DFT results

Q: What does HSE06 give for AgCuAl2S4 (space group I-4, no. 82)?
A: The highest vibration at Γ, without the longitudinal shift, in HSE06 is 451 cm⁻¹, the strength of the strongest infrared line in HSE06 is 1311 km/mol per formula unit, the strength per volume of all the infrared lines in HSE06 is 17.77 km/mol per Å³, the share of the strongest infrared line in the strength of all, in HSE06 is 46 % and the frequency of the strongest infrared line in HSE06 is 436 cm⁻¹.

Task: estimate the r²SCAN result for Rh14CuZn (space group P4/mmm, no. 123).
Answer: nearest neighbours (Rh–Rh) 2.67 Å, nearest neighbours (Rh–Cu) 2.68 Å and nearest neighbours (Rh–Zn) 2.68 Å

Q: What does r²SCAN give for α-LiNbWO6?
A: The electronic permittivity is 4.97, the ionic permittivity is 226, the refractive index is 2.23, the birefringence is 0.262, the reflectance below the gap is 0.145 and the electronic polarisability is 13.8 Å³ per formula unit.

Q: What does SCAN+rVV10 give for PbGeO4 (space group I41md) (remark: doubtful: the gap is so narrow that the bands may be inverted)?
A: The mean electron effective mass is 0.12 electron masses.

Task: estimate the HSE06 result for Ag2VCl5Br (space group I4mm, no. 107).
Answer: largest spin moment on one atom 1.149 μB

Q: What does PET-OMat-S (machine-learned potential) give for Cu2AlGaS4 (space group I-4)?
A: The lowest optical phonon at the zone centre (negative if imaginary) is 76.16 cm⁻¹.

Q: What does r2SCAN+rVV10 give for Cs2SiIBr5 (space group I4mm)?
A: The mean electron effective mass is 0.44 electron masses.

Q: What does r²SCAN give for Mg2AgIn8 (space group P4/mmm, no. 123)?
A: The absorption of a small sphere in water (400 to 700 nm) is 4.7 μm²/μm³ and the absorption of a small sphere in water (700 to 1350 nm) is 1.3 μm²/μm³.